Calculated properties

Task: estimate the Boltzmann equation in r²SCAN+U result for Ca2CuNi2V3O12 in C2/c.
Answer: share of the lattice thermal conductivity that is tunnelling between modes in r2SCAN+U at 300 K 38 % and mean width of the phonons, as a share of their frequency, in r2SCAN+U at 300 K 2.9 %